Calculated properties

SnGaNb₆ (Pm3̄, No. 200) / DFT-r2SCAN / magnetic polarization J: 0.14 T / DOS spin polarization at EF: 0.0 %
MnFeIr2 (P4/mmm) / DFT-r2SCAN / magnetic polarization J: 0.14 T / DOS spin polarization at EF: -37 %
UBaKBr₆ (P3̄1c, No. 163) / r²SCAN+U / magnetic polarization J: 0.093 T
PaSc₂Tl₂S₆ (C2/m, No. 12) / r²SCAN+rVV10 / magnetic polarization J: 0.041 T
ScFe4Ga (F-43m) / DFT-r2SCAN / magnetic polarization J: 1.25 T / DOS spin polarization at EF: -51 %
VNaKSe₃ (C2/c, No. 15) / r²SCAN+rVV10 / magnetic polarization J: 0.072 T
Mn₇BiO₁₂ (Cm, No. 8) / r²SCAN+U / magnetic polarization J: 1.55 T / DOS spin polarization at EF: 100 %
Ba8AgN2 (C2/m) / r²SCAN+rVV10 / magnetic polarization J: 0.012 T / DOS spin polarization at EF: 20 %
GaFeRh₂ (P4/mmm, No. 123) / DFT-r2SCAN / magnetic polarization J: 0.97 T / DOS spin polarization at EF: -43 %
Rb2PaNpTe4 (P2/m) / r²SCAN+rVV10 / magnetic polarization J: 0.23 T / DOS spin polarization at EF: 100 %
CuCoY₂ (Amm2, No. 38) / DFT-r2SCAN / magnetic polarization J: 0.085 T / DOS spin polarization at EF: -11 %
Au₂Pt₃Pd₄ (C2/m, No. 12) / DFT-r2SCAN / magnetic polarization J: 0.17 T / DOS spin polarization at EF: -39 %
PaCs₃Se₃ (C2/m, No. 12) / r²SCAN+rVV10 / magnetic polarization J: 0.040 T
PdLaCa₂ (Pnma, No. 62) / DFT-r2SCAN / magnetic polarization J: 0.055 T / DOS spin polarization at EF: 12 %
AuCe₂P₃ (Pnma, No. 62) / DFT-r2SCAN / magnetic polarization J: 0.17 T / DOS spin polarization at EF: 78 %
TiAm₂O₄ (I4/mmm, No. 139) / r²SCAN+U / magnetic polarization J: 1.73 T / DOS spin polarization at EF: 87 %
VFeAl (I4mm) / DFT-r2SCAN / magnetic polarization J: 0.20 T / DOS spin polarization at EF: -1 %
murdochite-type MnNi₆O₈ (Fm3̄m, No. 225) / r²SCAN+U / magnetic polarization J: 0.24 T
GaYLaSi (Amm2, No. 38) / DFT-r2SCAN / magnetic polarization J: 0.072 T / DOS spin polarization at EF: 21 %
Mn₂Tl₂SbSe₆ (C2/m, No. 12) / r²SCAN+rVV10 / magnetic polarization J: 0.29 T / DOS spin polarization at EF: 91 %
CoMn2Fe3(PO4)6 (P1) / r²SCAN+U / magnetic polarization J: 0.027 T
CaBa₂AsO₆ (Fm3̄m, No. 225) / DFT-r2SCAN / magnetic polarization J: 0.083 T / DOS spin polarization at EF: -100 %
K3YbAt6 (C2) / r²SCAN+rVV10 / magnetic polarization J: 0.021 T / DOS spin polarization at EF: -37 %
Sc6Cu16Al7 (Fm-3m) / DFT-r2SCAN / magnetic polarization J: 0.029 T / DOS spin polarization at EF: 4 %
Cr₂AlScO₆ (R3, No. 146) / r²SCAN+U / magnetic polarization J: 0.71 T
Mo₂EuKO₈ (P1̄, No. 2) / DFT-r2SCAN / magnetic polarization J: 0.40 T
MgHgUI6 (P312) / r²SCAN+rVV10 / magnetic polarization J: 0.057 T
HfFeAl2 (Pnma) / DFT-r2SCAN / magnetic polarization J: 0.035 T / DOS spin polarization at EF: -5 %
Rh₂Ni₆Cr (C2/m, No. 12) / DFT-r2SCAN / magnetic polarization J: 0.25 T / DOS spin polarization at EF: -61 %
Ti₉Te₁₆ (P2/m, No. 10) / r²SCAN+rVV10 / magnetic polarization J: 0.025 T / DOS spin polarization at EF: 20 %
NaGdCu2F8 (I422) / r²SCAN+U / magnetic polarization J: 0.39 T
AuBa₆N₃ (P2₁/m, No. 11) / r²SCAN+rVV10 / magnetic polarization J: 0.016 T / DOS spin polarization at EF: -12 %